Calculated properties

With r2SCAN+U, we obtain for F8Li2Ni3 (C2/m) a unit cell volume of 289.4 Å³ and a number of atoms in the cell of 26.
With r²SCAN, we obtain for CaPd2Sr2 (Immm) a unit cell volume (Z = 2) of 293.6 Å³.
With r²SCAN, we obtain for F6MgRbY (F-43m) a volume of the conventional unit cell of 583.6 Å³, a number of formula units Z of 4 and a volume per atom of 16.21 Å³.
With MACE-MPA-0 (machine-learned potential), we obtain for GaHf8N4 (I4/m) a cell volume of 398.5 Å³ and a number of formula units Z of 2.
Calculations on O5Sb2Si (Cmc2_1) with PBE yield a volume of the unit cell of 447.5 Å³ and a number of formula units Z of 4.
Calculations on Cs2PaSe3 (C2/m) with r2SCAN+rVV10 yield a cell volume of 878.6 Å³ and a number of atoms in the cell of 24.
With optB88-vdW, we obtain for AuCdCuSnTe4 (I-4) a volume of the unit cell (16 atoms) of 533.6 Å³.
Calculations on GdAsSO2 (Cm) with SevenNet-l3i5 (machine-learned potential) yield a unit cell volume (20 atoms) of 361.9 Å³.
Calculations on Ge4HfTi (Amm2) with PBEsol yield a cell volume of 198.9 Å³ and a number of formula units Z of 2.
With rev-vdW-DF2, we obtain for Al3As4In (P2/m) a volume of the conventional unit cell of 162.0 Å³ and a number of atoms in the cell of 8.
Calculations on A15 Ti3Ir (Pm-3n) with LAK yield a unit cell volume (8 atoms) of 128.6 Å³.
Calculations on Cd2K2Rb2SiSn (Amm2) with r²SCAN yield a cell volume of 600.1 Å³, a number of formula units Z of 2 and a volume per atom of 37.51 Å³.